Reported measurements

## Nb0.118Mo0.313Ru0.398Rh0.071Pd0.100 (P63/mmc, hcp)
Measured results
Sommerfeld coefficient: 3.35 mJ/(mol K²)

## Os
Measured results
Sommerfeld coefficient: 2.35 mJ/(mol K²)

## CeIrIn5
Measured results
Sommerfeld coefficient: 700 mJ/(mol K²)

## Pb (fcc)
Measured results
Sommerfeld coefficient: 3.02 mJ/(mol K²)

## PrAg2In (Fm-3m, Cu2MnAl type)
Measured results
Sommerfeld coefficient: 6500 mJ/(mol K²)

## Ti0.602Mo0.398
Measured results
Sommerfeld coefficient: 6.1 mJ/(mol K²)

## TaS2 (1T, quenched; linear fit, low-temperature points deviate upward)
Measured results
Sommerfeld coefficient: 1.401 mJ/(mol K²)

## Cu0.5Ti0.5 (amorphous, melt-spun ribbon)
Measured results
Sommerfeld coefficient: 4.24 mJ/(mol K²)

## C (graphite, fit with T^2 surface term and T^3 lattice term)
Measured results
Sommerfeld coefficient: 0.013 mJ/(mol K²)

## LaNi5 (from data at 5-300 K)
Measured results
Sommerfeld coefficient: 42.6 mJ/(mol K²)

## Os (hex)
Measured results
Sommerfeld coefficient: 2.4 mJ/(mol K²)

## CeCu2Si2 (low-temperature C/T, heavy-electron)
Measured results
Sommerfeld coefficient: 1100 mJ/(mol K²)

## Cu0.57Zr0.43 (amorphous, rapidly quenched)
Measured results
Sommerfeld coefficient: 3 mJ/(mol K²)

## Ru2Ge3 (room-temperature modification, 1.5 to 5 K)
Measured results
Sommerfeld coefficient: 0.145 mJ/(mol K²)

## Hg (rhombohedral)
Measured results
Sommerfeld coefficient: 1.91 mJ/(mol K²)

## V2Ga5
Measured results
Sommerfeld coefficient: 16.73 mJ/(mol K²)

## PuP
Measured results
Sommerfeld coefficient: 3 mJ/(mol K²)

## Ce2Sn5 (Ce2Sn5 type, high-temperature value, above magnetic transition, zero field)
Measured results
Sommerfeld coefficient: 44.03 mJ/(mol K²)

## LaP
Measured results
Sommerfeld coefficient: 0.8 mJ/(mol K²)

## Na (may be partly transformed from bcc to hcp)
Measured results
Sommerfeld coefficient: 1.37 mJ/(mol K²)

## Ti3GeC2 (MAX phase)
Measured results
Sommerfeld coefficient: 6.42 mJ/(mol K²)

## LaPt4Ge12 (filled skutterudite)
Measured results
Sommerfeld coefficient: 76 mJ/(mol K²)

## Na (bcc)
Measured results
Sommerfeld coefficient: 1.38 mJ/(mol K²)

## CeS1.393 (I-43d, Th3P4 type, high-temperature value, from above the magnetic transition)
Measured results
Sommerfeld coefficient: 71.1 mJ/(mol K²)